{"compound": "Sc4SeS5", "space_group": "Pm", "method": "r2SCAN", "unit cell volume [Å³]": 225.2, "number of formula units Z": 1}
{"compound": "K2MgH3F", "space_group": "Immm", "method": "r2SCAN", "unit cell volume (Z = 2) [Å³]": 217.2}
{"compound": "ScSiSe3", "space_group": "P-31m", "method": "r2SCAN+rVV10", "unit cell volume (Z = 2) [Å³]": 243.8}
{"compound": "Sr2Zn4AlGaGe2", "space_group": "Amm2", "method": "PBEsol+D3(BJ)", "unit cell volume (20 atoms) [Å³]": 378.8}
{"compound": "Pd2AgGa", "space_group": "P4/mmm", "method": "HSE06", "unit cell volume [Å³]": 61.40, "number of formula units Z": 1}
{"compound": "TlCuHg2Te4", "space_group": "I-42m", "method": "r2SCAN", "unit cell volume [Å³]": 534.6, "number of atoms in the cell": 16}
{"compound": "Zr2VS2Se4", "space_group": "P3m1", "method": "rVV10", "unit cell volume [Å³]": 210.0, "number of formula units Z": 1}
{"compound": "InAlN2", "space_group": "Pna2_1", "method": "PBEsol", "unit cell volume [Å³]": 203.4, "number of formula units Z": 4, "volume per atom [Å³]": 12.71}
{"compound": "Al6AsPS4", "space_group": "C2/m", "method": "r2SCAN+SOC", "unit cell volume (24 atoms) [Å³]": 410.8}
{"compound": "TiW2Mn", "space_group": "P4/nmm", "method": "MACE-MPA-0 (machine-learned potential)", "unit cell volume (Z = 2) [Å³]": 119.4}
{"compound": "CuSi", "space_group": "P6_3/mmc", "method": "r2SCAN", "unit cell volume [Å³]": 67.09, "number of formula units Z": 2}
{"compound": "Sc4BiTe3", "space_group": "Cmmm", "method": "PET-MAD-S 1.6 (machine-learned potential)", "unit cell volume [Å³]": 414.2, "number of formula units Z": 2, "volume per atom [Å³]": 25.89}
{"compound": "KAgHgI4", "space_group": "I-4", "method": "r2SCAN+rVV10", "unit cell volume [Å³]": 643.3, "number of formula units Z": 2, "volume per atom [Å³]": 45.95}
{"compound": "NbVN2", "space_group": "Pmmn", "method": "PBEsol", "unit cell volume [Å³]": 75.24, "number of atoms in the cell": 8}
{"compound": "EuNiGe", "space_group": "Pnma", "method": "r2SCAN", "unit cell volume [Å³]": 252.0, "number of atoms in the cell": 12}
{"compound": "AgCu11Al4", "space_group": "P-4m2", "method": "MACE-MPA-0 (machine-learned potential)", "unit cell volume [Å³]": 205.9, "number of atoms in the cell": 16}
{"compound": "columbite NiNb2O6", "method": "r2SCAN", "unit cell volume (Z = 4) [Å³]": 400.3, "volume per atom [Å³]": 11.12}
{"compound": "Ag2Te2Se", "space_group": "C2/m", "method": "PBEsol", "unit cell volume [Å³]": 252.3, "number of formula units Z": 2}
{"compound": "CrZr6I12", "space_group": "R-3", "method": "r2SCAN", "unit cell volume (hexagonal axes, 57 atoms) [Å³]": 2039}
{"compound": "GaTaO4", "space_group": "F-43m", "method": "PBEsol", "unit cell volume [Å³]": 600.7, "number of formula units Z": 4}
{"compound": "AuBrCl", "space_group": "P21/m", "method": "r2SCAN+D3(BJ)", "unit cell volume [Å³]": 161.9, "number of atoms in the cell": 6, "volume per atom [Å³]": 26.99}
{"compound": "Sr2TiPt4Ge3", "space_group": "P-4m2", "method": "r2SCAN", "unit cell volume (Z = 1) [Å³]": 197.4, "volume per atom [Å³]": 19.74}
{"compound": "MoRh5Ga4", "space_group": "P4/mmm", "method": "r2SCAN", "unit cell volume [Å³]": 137.1, "number of atoms in the cell": 10, "volume per atom [Å³]": 13.71}
{"compound": "CsCuBr3", "space_group": "P63/mmc", "method": "MACE-MPA-0 (machine-learned potential)", "unit cell volume (Z = 2) [Å³]": 328.6}
{"compound": "Ti2PtS4Se2", "space_group": "P3m1", "method": "rVV10", "unit cell volume [Å³]": 186.6, "number of atoms in the cell": 9}
{"compound": "RhCo4Ni", "space_group": "P3m1", "method": "MACE-MPA-0 (machine-learned potential)", "unit cell volume (Z = 1) [Å³]": 70.21}
{"compound": "Sr2YBiO6", "space_group": "C2/m", "method": "r2SCAN", "unit cell volume [Å³]": 298.4, "number of atoms in the cell": 20, "volume per atom [Å³]": 14.92}
{"compound": "ordered Si0.5Ge0.5", "space_group": "P6_3/mmc", "method": "GFN1-xTB (tight binding)", "unit cell volume [Å³]": 74.36, "number of atoms in the cell": 4, "volume per atom [Å³]": 18.59}
{"compound": "chalcopyrite AgInSe2", "method": "HSE06+D3", "unit cell volume (Z = 4) [Å³]": 430.9}
{"compound": "C2SbH7", "space_group": "Pmn2_1", "method": "r2SCAN+D4", "unit cell volume [Å³]": 251.4, "number of formula units Z": 2}
{"compound": "LiLaH3", "space_group": "Pm-3m", "method": "PBE", "unit cell volume (Z = 1) [Å³]": 53.85, "volume per atom [Å³]": 10.77}
{"compound": "6R-TaS2", "space_group": "R3m", "method": "r2SCAN+rVV10", "unit cell volume (hexagonal axes, Z = 6) [Å³]": 348.7}